| crystal | space group | system | method | remark | result | measured |
|---|---|---|---|---|---|---|
| ScAgBa₂O₄ | P4/mmm | - | r²SCAN, on the structure from r²SCAN | - | electronic contribution to the dielectric constant (r2SCAN) 4.48 | - |
| WMg₃N₄ | Pmn2₁ | tungsten antisite on the magnesium site (WMg), site 4b at 0.25 0.33 0.5 | r²SCAN with HSE06 band edges | - | ZPL (e⁻ capture at q = +2) 2.62 eV; reorganization energy for electron capture by the q = +2 defect 0.72 eV; average vibrational quantum for electron capture by a centre of charge +2 55 meV; lower limit of the Huang-Rhys parameter for electron capture at q = +2 13.0; configuration-coordinate crossing-point barrier for electron capture by the +2 charge state 1.26 eV; PL peak position for radiative electron capture by the +2 charge state 1.90 eV | - |
| IrFe₄ | I4/m | - | r2SCAN | - | site magnetic moment (max.) 2.94 μ_B; saturation magnetization 2.25 T; Fermi-level spin polarization magnitude 18 %; energy by which FM order is favored over the best competing order 115 meV per magnetic atom | - |
| MgPb₂SSe₂ | Imm2 | - | r2SCAN | - | calculated minimum direct band gap 1.464 eV | - |
| Sn₂Cr₃Se₆ | C2/m | - | r2SCAN | - | barycentre of the filled part of the Se 4p band referenced to the Fermi energy -3.63 eV | - |
| PtRhMg₂ | P4/mmm | - | r2SCAN | - | Rh 4d PDOS at EF (states/eV/Rh atom) 0.47; Pt 5d PDOS at EF (states/eV/Pt atom) 0.22 | - |
| ReUB₃ | P6₃/mmc | - | r2SCAN | - | number of electrons in occupied 6d states per U atom 2.8; barycentre of the filled part of the U 6d band referenced to the Fermi energy -4.49 eV; number of electrons in occupied 5f states per U atom 2.8; barycentre of the filled part of the U 5f band referenced to the Fermi energy -1.33 eV; number of electrons in occupied 5d states per Re atom 5.6; barycentre of the filled part of the Re 5d band referenced to the Fermi energy -3.68 eV | - |
| Ga3AlP4 | I-42m | holes | r²SCAN + SOC | - | Seebeck coefficient S at T = 900 K and doping concentration 1e+18 cm⁻³ 694 μV/K; Seebeck coefficient S at T = 900 K and doping concentration 1e+19 cm⁻³ 496 μV/K; Seebeck coefficient S at T = 900 K and doping concentration 1e+20 cm⁻³ 301 μV/K; Seebeck coefficient S at T = 900 K and doping concentration 1e+21 cm⁻³ 125 μV/K | - |
| CuPdSr₆ | R3̄ | - | r2SCAN | - | elastic shear modulus 10.0 GPa; Young's modulus E 25.0 GPa; Poisson's ratio (μ) 0.25; ρ 3.27 g/cm^3; hydrostatic bulk modulus 16.8 GPa; universal anisotropy index A^U 0.20 | - |
| Y₄AsPTe₂ | P2/m | - | r²SCAN+rVV10 | - | ε2^inter(0.5 eV) 10; ε2^inter(0.75 eV) 4.2; ε2^inter(1 eV) 2.3; ε2^inter(1.25 eV) 1.4; ε2^inter(1.5 eV) 6.4; ε2^inter(2 eV) 4.6 | - |
| aluminum nitride | F4̄3m | aluminum antisite on the nitrogen site (AlN), in the growth that favours it most | r²SCAN with HSE06 band edges | further charges may be stable | defect formation energy at the valence band maximum (q = +2) 1.90 eV; defect formation energy at the valence band maximum (q = +1) 5.38 eV; defect formation energy at the valence band maximum (q = 0) 9.25 eV; defect formation energy at the valence band maximum (q = -1) 13.11 eV; defect formation energy at the valence band maximum (q = -2) 18.08 eV | - |
| Cu₁₁NiLa | C2/m | - | r2SCAN | - | modulus of the nickel nuclear quadrupole coupling e²Qq/h 16.4 MHz; highest ν_NQR(Ni) 8.46 MHz | - |
| Zn₄SrGe | P6̄m2 | (112̄0) surface plane | r2SCAN | - | γ_surf 0.63 J/m2 | - |
| YPt3Ga2 | P63/mmc | - | r2SCAN | - | formation energy from the elements -1.03 eV atom⁻¹ | - |
| ordered Sr₀.₅Ca₀.₅F₂ | R3̄m | - | r2SCAN | - | minimum Ca–F interatomic distance 2.34 Å; minimum Sr–F interatomic distance 2.47 Å | - |
| PdYAs | F4̄3m | - | r²SCANh | - | calculated minimum direct band gap 1.016 eV | - |
| BiMnIn2S6 | P-1 | - | r2SCAN | - | minimum Mn–S interatomic distance 2.37 Å; minimum In–S interatomic distance 2.46 Å; minimum Bi–S interatomic distance 2.72 Å | - |
| NbTaAu₂Ag₄S₈ | P4̄m2 | -2% biaxial strain in the (001) plane | PBEsol | without LO-TO splitting | highest-frequency Γ mode without LO–TO splitting 386 cm-1 | - |
| Ga₃Mg | Pmm2 | - | r2SCAN | - | average Mg Bader charge 1.55 e; average Ga Bader charge -0.52 e | - |
| IrSnBiO₆ | P3̄1c | 193Ir Mössbauer spectrum | r2SCAN | - | isomeric shift of iridium referred to Ir metal -0.18 mm/s | - |
| ordered Hf₀.₂₅Ti₀.₇₅As | P3m1 | - | r2SCAN | - | C_abs/V of a small sphere in water (400–700 nm) 15 μm²/μm³; C_abs/V of a small sphere in water (700–1350 nm) 5.7 μm²/μm³ | - |
| Ni | Fm-3m | no spin | r²SCAN+rVV10 | - | ρ 9.50 g/cm^3; cohesion energy 4.77 eV atom⁻¹; electronic DOS g(EF) 3.38 per eV per atom | Ni (Fm-3m): cohesive energy = 431 kJ/mol; Ni (cubic, Fm-3m): density = 8.9 g/cm³ (293 K) |
| C₁₈H₆Ca₃O₁₂ | R3̄ | - | r²SCAN+rVV10 and r²SCAN | - | electron polaron coupling constant α 8.09; effective LO phonon energy ħω_LO 51 meV | - |
| C18H26N4O12Zn | P-1 | - | r²SCAN+rVV10 | - | average N Bader charge -1.24 e; average H Bader charge 0.33 e; average Zn Bader charge 1.38 e; average C Bader charge 0.57 e; average O Bader charge -1.27 e | - |
| CsAu(NH3) | C2/c | - | r2SCAN | - | minimum N–H interatomic distance 1.02 Å; smallest gold–gold separation d_min 3.02 Å; minimum Cs–N interatomic distance 3.24 Å | - |
| Y2AlSi2 | Immm | +0.5% biaxial strain in the (001) plane | PBEsol | - | density of electronic states g(E) within roughly 0.2 eV on either side of the Fermi level 0.492 states/eV per atom; energy relative to the unstrained structure 0.548 meV/atom; average in-plane stress (tensile positive) 0.902 GPa | - |
| In₃Au₂PtSc₂Y | Amm2 | - | r2SCAN | - | mean atoms-in-molecules (AIM) basin volume for Y 15.3 Å³; mean atoms-in-molecules (AIM) basin volume for Sc 12.1 Å³; mean atoms-in-molecules (AIM) basin volume for Pt 25.3 Å³; mean atoms-in-molecules (AIM) basin volume for Au 29.6 Å³; mean atoms-in-molecules (AIM) basin volume for In 21.5 Å³ | - |
| IrSr₂N | I4̄2d | - | r²SCAN+rVV10 | - | electric field gradient Vzz at Sr -12.1 ×10²¹ V/m²; η of the EFG at Sr 0.13; modulus of the strontium nuclear quadrupole coupling e²Qq/h 89.5 MHz; highest ν_NQR(Sr) 14.9 MHz; electric field gradient Vzz at N -4.16 ×10²¹ V/m²; η of the EFG at N 0.00 | - |
| CuDyGe | P6₃mc | holes | r²SCAN + SOC | The undoped crystal's own electrons and holes change the coefficient by 10 μV/K or more up to 10²¹ per cm³ at 300 K, up to 10²¹ at 600 K and up to 10²¹ at 900 K, and the second set's often at heavier doping and lower temperature too. Those values, of which some even have their sign reversed, hang on the overlap, and on giving electrons and holes the same relaxation time. r2SCAN can close a real gap. In the DFT code and without spin-orbit coupling, HSE06 gives these bands no gap | Seebeck coefficient S at room temperature and doping concentration 1e+18 cm⁻³ -17 μV/K; Seebeck coefficient S at room temperature and doping concentration 1e+19 cm⁻³ -17 μV/K; Seebeck coefficient S at room temperature and doping concentration 1e+20 cm⁻³ -17 μV/K; Seebeck coefficient S at room temperature and doping concentration 1e+21 cm⁻³ 5 μV/K | - |
| TiH₂(101) (I4/mmm) with a Ti₃InN(100) (Pm3̄m) overlayer | - | - | r²SCAN+rVV10 | - | interfacial work of separation 2.64 J/m2; smallest cross-interface atomic separation 1.85 Å; contact potential difference (CPD) -0.57 eV | - |
| V₂MnRaLi₂O₈ | P3̄ | - | r²SCAN+U | - | formation energy from the elements -2.61 eV atom⁻¹ | - |
| Ga₂Al₂BP₅ | R3m | R3m order with 29% unlike pairs | PET-OMAD-S (machine-learned potential) | - | total energy with respect to the R3m configuration with 43% unlike-atom pairs 1.476 meV/atom | - |